Computed values

We ran r2SCAN meta-GGA on GaLiSi2O6 clinopyroxene in C2/c, no. 15 and found that its cell volume (40 atoms) is 406.4 Å³.

We ran r2SCAN meta-GGA on hexagonal AlCo3MoNb3 in P-6m2, no. 187 and found that its cell volume (8 atoms) is 115.5 Å³.